Computed values

Crystal & Space group & Method & Remark & Result \\
\hline
AlInSi$_{2}$O$_{7}$ & C2 & MACE-MPA-0 (machine-learned potential) & - & conventional cell volume 242.6 Å³; number of formula units Z 2; volume per atom 11.03 Å³ \\
SnSiO$_{4}$ & P222$_{1}$ & hybrid DFT (HSE06) & - & conventional cell volume (12 atoms) 219.9 Å³ \\
MoPtAl$_{2}$ & P4/mmm & rSCAN & - & conventional cell volume (Z = 1) 58.25 Å³ \\
TaNi$_{2}$B$_{2}$ & Cmc2$_{1}$ & DFT (r2SCAN) & - & conventional cell volume (20 atoms) 193.0 Å³ \\
LiMn$_{2}$O$_{3}$ & C2/c & DFT (PBEsol) & not the ground state & conventional cell volume (48 atoms) 444.2 Å³ \\
AlBNP & P3m1 & DFT (LDA) & - & conventional cell volume 44.89 Å³; number of atoms in the cell 4 \\
niobium phosphide & I4$_{1}$md & PET-OMat-S (machine-learned potential) & - & conventional cell volume (Z = 4) 129.3 Å³ \\
Ti3CrMo2N6 & P-6 & AM05 & - & conventional cell volume (12 atoms) 119.3 Å³; volume per atom 9.943 Å³ \\
BiMnO(PO$_{4}$) & P2$_{1}$/c & r2SCAN+U & - & conventional cell volume (Z = 4) 431.4 Å³ \\
Cu$_{2}$InGaO$_{4}$ & P$\bar{3}$m1 & SevenNet-0 (machine-learned potential) & - & conventional cell volume 102.3 Å³; number of formula units Z 1 \\
Sr2ZnSi2O7 & P-421m & DFT (r2SCAN) & - & conventional cell volume (24 atoms) 331.0 Å³ \\
Au$_{3}$(AsF$_{6}$)$_{2}$F$_{6}$ & P2$_{1}$/c & r2SCAN+rVV10 & - & conventional cell volume 615.9 Å³; number of formula units Z 2 \\
pentacopper silicide & P$\bar{6}$2m & HISS & - & conventional cell volume 71.19 Å³; number of formula units Z 1 \\
BaLa2CuO5 & P4/mbm & DFT (r2SCAN) & - & conventional cell volume 274.7 Å³; number of atoms in the cell 18 \\
Fr2Sb3 & Fmmm & hybrid DFT (HSE06) & - & conventional cell volume 2100 Å³; number of atoms in the cell 40; volume per atom 52.51 Å³ \\
CsBaBi & Pnma & r2SCAN+rVV10 & - & conventional cell volume (Z = 4) 592.7 Å³; volume per atom 49.39 Å³ \\